When NbZrSnBaO₆ (F4̄3m) is calculated with PBEsol, the unit cell volume (Z = 4) is 550.6 Å³.
We ran SG4 on BiInSb2Te6 (Imm2) and found that its unit cell volume is 613.0 Å³, its number of atoms in the cell is 20 and its volume per atom is 30.65 Å³.
When Nowotny–Juza lithium zinc arsenide is calculated with SCAN, the unit cell volume is 204.4 Å³ and the number of formula units Z is 4.
When Sr2RhCdN (P4/mmm) is calculated with WC, the unit cell volume is 109.2 Å³, the number of atoms in the cell is 5 and the volume per atom is 21.83 Å³.
When rutile-type ZrO2 (P42/mnm) is calculated with PBEsol, the unit cell volume is 75.80 Å³ and the number of formula units Z is 2.
We ran r²SCAN on Al₂GaP₃ (Imm2) and found that its unit cell volume is 244.9 Å³, its number of formula units Z is 2 and its volume per atom is 20.41 Å³.
When niobium monoselenide (P6₃/mmc) is calculated with PBEsol, the unit cell volume is 69.02 Å³ and the number of formula units Z is 2.
When SnCeCsS₄ (P2₁/m) is calculated with r²SCAN+rVV10, the unit cell volume (Z = 2) is 420.8 Å³.
When Lu2(CN2)3 (C2/m) is calculated with rev-vdW-DF2, the unit cell volume is 336.4 Å³ and the number of atoms in the cell is 22.
When Ca₃Sr₃Si₁₀ (C2) is calculated with HSE12s, the unit cell volume is 735.0 Å³ and the number of formula units Z is 2.
We ran r²SCAN on ZrAgKF₆ (P312) and found that its unit cell volume is 165.8 Å³ and its number of atoms in the cell is 9.
We ran PET-OMat-S (machine-learned potential) on Sn₂CuAgNi₄ (Pm) and found that its unit cell volume (Z = 1) is 112.9 Å³ and its volume per atom is 14.11 Å³.
We ran PBEsol on ScTi5N4 (P-1) and found that its unit cell volume (Z = 2) is 231.6 Å³ and its volume per atom is 11.58 Å³.
When InAlO₃ (P6₃/mmc) is calculated with r²SCAN, the unit cell volume (10 atoms) is 108.9 Å³ and the volume per atom is 10.89 Å³.
When Zn₂AgMg₂ (C2/c) is calculated with r²SCAN, the unit cell volume is 349.4 Å³ and the number of atoms in the cell is 20.
We ran HSE06 on AlY₃N₄ (R3m) and found that its unit cell volume (hexagonal axes, 24 atoms) is 388.9 Å³.
We ran rSCAN on Al₆PAs₄Sb (P3m1) and found that its unit cell volume (12 atoms) is 281.6 Å³.
When AlAuLi₂As₂ (I4̄2d) is calculated with HSE06, the unit cell volume is 428.9 Å³ and the number of atoms in the cell is 24.
We ran HSEsol on SnSi₆C (P4̄2m) and found that its unit cell volume (Z = 1) is 146.2 Å³.
We ran r²SCAN on V₂Ta Laves phase (Fd3̄m) and found that its unit cell volume is 357.8 Å³ and its number of atoms in the cell is 24.
We ran r²SCAN on BiAgPd₃ (P2₁/m) and found that its unit cell volume (Z = 2) is 173.2 Å³.
When AgTaS3 (Cmcm) is calculated with r²SCAN+rVV10, the unit cell volume is 367.0 Å³ and the number of formula units Z is 4.
We ran PBEsol on PtMg₄Si₂ (R3̄m) and found that its unit cell volume (hexagonal axes, Z = 3) is 420.9 Å³ and its volume per atom is 20.04 Å³.
We ran HSEsol on PbGeSi₃ (R3m) and found that its unit cell volume (hexagonal axes) is 706.6 Å³ and its number of formula units Z is 6.
We ran PBEsol on Os₂YSi₂ (I4/mmm) and found that its unit cell volume is 164.1 Å³ and its number of formula units Z is 2.
When zincblende boron monophosphide is calculated with r²SCAN, the unit cell volume (Z = 4) is 93.08 Å³ and the volume per atom is 11.64 Å³.
We ran PBE on Ta₃NaN₅ (Cmcm) and found that its unit cell volume (36 atoms) is 430.6 Å³.
When C₇H₅Br₂NS (P2₁/c) is calculated with r²SCAN+rVV10, the unit cell volume is 867.8 Å³ and the number of formula units Z is 4.
We ran r²SCAN on AlAsO4 (P2/c) and found that its unit cell volume is 105.6 Å³, its number of atoms in the cell is 12 and its volume per atom is 8.800 Å³.
We ran r²SCAN+U on Ti₃Fe₈O₁₈ (C2/m) and found that its unit cell volume (Z = 2) is 718.6 Å³.
When CMn₂ (P3̄m1) is calculated with MACE-MPA-0 (machine-learned potential), the unit cell volume (3 atoms) is 28.21 Å³.
We ran r²SCANh on Cu₂AgSbS₄ (I4̄2m) and found that its unit cell volume (16 atoms) is 333.0 Å³.